DFT results

According to r²SCAN, tetragonal BFeSr (P4/nmm) has a mean density of states in a window of roughly ±0.4 eV centred on E_F of 0.552 states/eV per atom, a spin polarization near E_F of -34.05 % and a highest spin moment of any atom of 1.043 μB.
According to r2SCAN+rVV10, monoclinic LaNpP4Sr2 (P2/m) has a 5d-projected electron count per La site in the occupied bands of 2.0, a 4f-projected electron count per La site in the occupied bands of 0.2, a La 4f-band center vs. E_F (occupied states) of -1.15 eV, a 6d-projected electron count per Np site in the occupied bands of 2.6, a 5f-projected electron count per Np site in the occupied bands of 3.9 and a Np 5f-band center vs. E_F (occupied states) of -1.22 eV.